{"compound": "Ca5AgO6", "space_group": "C2/m, monoclinic", "method": "r²SCAN with spin–orbit coupling", "orbital moment μ_L of Ag for b-axis magnetisation [Bohr magnetons]": 0.030, "Ag orbital moment for magnetization along [101] [Bohr magnetons]": 0.030}
{"compound": "YNi4Pt", "space_group": "F-43m", "method": "r²SCAN with spin–orbit coupling", "orbital moment per Y atom (M ∥ a) [Bohr magnetons]": -0.002, "orbital moment per Ni atom (M ∥ a) [Bohr magnetons]": 0.031, "orbital moment per Pt atom (M ∥ a) [Bohr magnetons]": 0.081}
{"compound": "Hf3Zr3CrBi2", "space_group": "P-62m, hexagonal", "method": "r²SCAN with spin–orbit coupling", "orbital moment of Cr for c-axis magnetisation [Bohr magnetons]": -0.069, "orbital moment per Cr atom (M ∥ a) [Bohr magnetons]": -0.096}
{"compound": "K3AgF7", "space_group": "Cm, monoclinic", "method": "r²SCAN with spin–orbit coupling", "local orbital moment on Ag with [−0.48 0 1] as the spin quantisation axis [Bohr magnetons]": 0.004, "orbital moment μ_L of Ag for b-axis magnetisation [Bohr magnetons]": 0.068}
{"compound": "BiCr(PO4)2", "space_group": "P-3m1", "method": "r²SCAN with spin–orbit coupling", "orbital moment per Cr atom (M ∥ a) [Bohr magnetons]": -0.034}
{"compound": "Hf2CrSi2", "space_group": "C2/m", "method": "r²SCAN with spin–orbit coupling", "local orbital moment on Cr with [0.88 0 1] as the spin quantisation axis [Bohr magnetons]": -0.036, "orbital moment μ_L of Cr for b-axis magnetisation [Bohr magnetons]": -0.041}
{"compound": "Sr2MnTaO6", "space_group": "I4/mmm, tetragonal", "method": "r²SCAN with spin–orbit coupling", "orbital moment of Mn for c-axis magnetisation [Bohr magnetons]": -0.032, "Mn orbital moment for magnetization along [1 −1 0] [Bohr magnetons]": -0.006}
{"compound": "ZrMnP", "space_group": "P-62m, hexagonal", "method": "r²SCAN with spin–orbit coupling", "orbital moment μ_L of Zr for b-axis magnetisation [Bohr magnetons]": -0.002, "orbital moment of Zr for c-axis magnetisation [Bohr magnetons]": -0.004}
{"compound": "Sc2FeGa3", "space_group": "P63/mmc", "method": "r²SCAN with spin–orbit coupling", "Fe orbital moment for magnetization along [120] [Bohr magnetons]": 0.054, "orbital moment per Sc atom (M ∥ a) [Bohr magnetons]": -0.001}
{"compound": "V2Co3Pt4", "space_group": "C2/m, monoclinic", "method": "r²SCAN with spin–orbit coupling", "orbital moment μ_L of V for b-axis magnetisation [Bohr magnetons]": -0.015}
{"compound": "orthorhombic MnNiGe", "method": "r²SCAN with spin–orbit coupling", "orbital moment per Ni atom (M ∥ a) [Bohr magnetons]": 0.004, "orbital moment μ_L of Ni for b-axis magnetisation [Bohr magnetons]": 0.000}
{"compound": "NiRh6Ga", "space_group": "C2/m, monoclinic", "method": "r²SCAN with spin–orbit coupling", "orbital moment μ_L of Ni for b-axis magnetisation [Bohr magnetons]": 0.053}
{"compound": "ZnMn2Te4", "space_group": "Fd-3m", "method": "r²SCAN with spin–orbit coupling", "orbital moment per Mn atom (M ∥ a) [Bohr magnetons]": 0.036, "orbital moment per Te atom (M ∥ a) [Bohr magnetons]": 0.019}
{"compound": "KNaMoBr6", "space_group": "P-31c, trigonal", "method": "r²SCAN with spin–orbit coupling", "Mo orbital moment for magnetization along [1 −1 0] [Bohr magnetons]": -0.140}
{"compound": "La21Mn8C12Bi7", "space_group": "Fm-3m, cubic", "method": "r²SCAN with spin–orbit coupling", "C orbital moment for magnetization along [1 −1 −1] [Bohr magnetons]": -0.003, "C orbital moment for magnetization along [110] [Bohr magnetons]": -0.002}
{"compound": "Y2Fe5Ni3B2", "space_group": "P6mm, hexagonal", "method": "r²SCAN with spin–orbit coupling", "orbital moment of Ni for c-axis magnetisation [Bohr magnetons]": 0.024, "orbital moment per Ni atom (M ∥ a) [Bohr magnetons]": 0.023}
{"compound": "YHfCo2", "space_group": "P4/mmm, tetragonal", "method": "r²SCAN with spin–orbit coupling", "orbital moment of Y for c-axis magnetisation [Bohr magnetons]": -0.003, "orbital moment of Co for c-axis magnetisation [Bohr magnetons]": 0.051, "orbital moment per Co atom (M ∥ a) [Bohr magnetons]": 0.053}
{"compound": "Heusler Ru2CrSn", "method": "r²SCAN with spin–orbit coupling", "orbital moment of Cr for c-axis magnetisation [Bohr magnetons]": -0.006, "orbital moment per Cr atom (M ∥ a) [Bohr magnetons]": -0.006}
{"compound": "Y2Co2Ru", "space_group": "C2/c, monoclinic", "method": "r²SCAN with spin–orbit coupling", "orbital moment μ_L of Y for b-axis magnetisation [Bohr magnetons]": -0.003, "orbital moment μ_L of Co for b-axis magnetisation [Bohr magnetons]": 0.070}
{"compound": "Ag2MnAuCl8", "space_group": "P-1, triclinic", "method": "r²SCAN with spin–orbit coupling", "local orbital moment on Ag with [−0.64 1 −0.16] as the spin quantisation axis [Bohr magnetons]": 0.005}
{"compound": "V2Co3Ga", "space_group": "Cmmm, orthorhombic", "method": "r²SCAN with spin–orbit coupling", "orbital moment per V atom (M ∥ a) [Bohr magnetons]": -0.007, "orbital moment of V for c-axis magnetisation [Bohr magnetons]": 0.002}
{"compound": "Nb2FePt9", "space_group": "P4/mmm, tetragonal", "method": "r²SCAN with spin–orbit coupling", "orbital moment of Nb for c-axis magnetisation [Bohr magnetons]": -0.002, "orbital moment μ_L of Nb for b-axis magnetisation [Bohr magnetons]": -0.001}
{"compound": "TiVS3", "space_group": "R-3", "method": "r²SCAN with spin–orbit coupling", "orbital moment of V for c-axis magnetisation [Bohr magnetons]": -0.027}
{"compound": "Hf2CoGa", "space_group": "P2_1/m, monoclinic", "method": "r²SCAN with spin–orbit coupling", "orbital moment μ_L of Co for b-axis magnetisation [Bohr magnetons]": 0.060}
{"compound": "Y2TaMnSi2", "space_group": "P-4m2", "method": "r²SCAN with spin–orbit coupling", "orbital moment of Ta for c-axis magnetisation [Bohr magnetons]": -0.036}
{"compound": "YMnCoB2", "space_group": "I-4m2", "method": "r²SCAN with spin–orbit coupling", "orbital moment of Co for c-axis magnetisation [Bohr magnetons]": 0.016, "orbital moment per Co atom (M ∥ a) [Bohr magnetons]": 0.018}
{"compound": "full-Heusler Cu2MnIn", "method": "r²SCAN with spin–orbit coupling", "orbital moment per Cu atom (M ∥ a) [Bohr magnetons]": 0.004, "orbital moment per Mn atom (M ∥ a) [Bohr magnetons]": 0.005}
{"compound": "Hf2NiPt9", "space_group": "P4/mmm, tetragonal", "method": "r²SCAN with spin–orbit coupling", "orbital moment μ_L of Ni for b-axis magnetisation [Bohr magnetons]": 0.050, "orbital moment per Ni atom (M ∥ a) [Bohr magnetons]": 0.071}
{"compound": "Co2RhIr", "space_group": "I-4m2, tetragonal", "method": "r²SCAN with spin–orbit coupling", "orbital moment of Rh for c-axis magnetisation [Bohr magnetons]": 0.001, "orbital moment per Rh atom (M ∥ a) [Bohr magnetons]": 0.045}
{"compound": "MnFeNiSi", "space_group": "F-43m, cubic", "method": "r²SCAN with spin–orbit coupling", "orbital moment per Mn atom (M ∥ a) [Bohr magnetons]": 0.010, "orbital moment per Fe atom (M ∥ a) [Bohr magnetons]": 0.003, "orbital moment per Ni atom (M ∥ a) [Bohr magnetons]": 0.024}
{"compound": "Ti3V2Zn", "space_group": "P4/mmm, tetragonal", "method": "r²SCAN with spin–orbit coupling", "orbital moment of V for c-axis magnetisation [Bohr magnetons]": -0.022, "orbital moment per V atom (M ∥ a) [Bohr magnetons]": -0.021}
{"compound": "NiPd4Cu", "space_group": "P4/mmm, tetragonal", "method": "r²SCAN with spin–orbit coupling", "orbital moment of Ni for c-axis magnetisation [Bohr magnetons]": 0.064, "orbital moment per Ni atom (M ∥ a) [Bohr magnetons]": 0.068}